First-principles data

Formula, Space group, Theory, Result
AcThTe6, Amm2, r2SCAN+rVV10, unit cell volume 526.7 Å³; number of atoms in the cell 16
hexagonal AlC3Ta4, #194, PBEsol, unit cell volume (Z = 2) 201.8 Å³
fluorite-type AuGa2, -, PBE, unit cell volume 238.5 Å³; number of atoms in the cell 12
Ni2Pt, Fmm2, r2SCAN, unit cell volume 593.3 Å³; number of atoms in the cell 48
Ca2Cu2Sn, Cmmm, HSE06, unit cell volume 229.2 Å³; number of formula units Z 2
MgZn4HgO6, C2, r2SCAN, unit cell volume (24 atoms) 251.6 Å³
Tl2PbF6, P-3m1, HSE06, unit cell volume (9 atoms) 167.6 Å³; volume per atom 18.62 Å³
trigonal CrMo2V, #164, r2SCAN, unit cell volume (24 atoms) 340.8 Å³
tetragonal Mg4RhZn, #123, LDA, unit cell volume (6 atoms) 102.3 Å³; volume per atom 17.04 Å³
tetragonal H5RhSr2, #107, PET-OMat-S (machine-learned potential), unit cell volume (Z = 2) 222.9 Å³
monoclinic FeLi2O3, #9, HSE06, unit cell volume (24 atoms) 201.6 Å³; volume per atom 8.400 Å³
orthorhombic In3NSb2, #71, PBE+D3(BJ), unit cell volume (Z = 2) 270.5 Å³
InAl3P2As2, R3m, GFN1-xTB (tight binding), unit cell volume (hexagonal axes) 544.1 Å³; number of formula units Z 3
monoclinic HfNZr4, #15, r2SCAN, unit cell volume (Z = 4) 478.3 Å³
tetragonal BNiTe3, #139, r2SCAN+rVV10, unit cell volume 480.6 Å³; number of formula units Z 4
BaZn4Ge3, P4/mmm, r2SCAN, unit cell volume (Z = 1) 160.3 Å³
rhombohedral Hf3Sb2W3, #155, PET-MAD-S 1.6 (machine-learned potential), "unit cell volume (hexagonal axes, 24 atoms) 445.2 Å³"
BaGa5, P6/mmm, PBEsol, unit cell volume (Z = 1) 131.4 Å³
Ca2LuCu2Si2S, R-3m, r2SCAN, "unit cell volume (hexagonal axes, Z = 3) 478.3 Å³"
hexagonal V, #194, PBEsol, unit cell volume 53.35 Å³; number of atoms in the cell 4
rhombohedral GeSi3, #160, PET-OMat-S (machine-learned potential), unit cell volume (hexagonal axes) 253.6 Å³; number of formula units Z 3
OsO2BrCl, Fmm2, r2SCAN+D3(BJ), unit cell volume (60 atoms) 1190 Å³
orthorhombic AlKSi, #62, LAK, unit cell volume (12 atoms) 267.4 Å³
TlGaSeTe, P4/mbm, LDA, unit cell volume (Z = 4) 430.7 Å³; volume per atom 26.92 Å³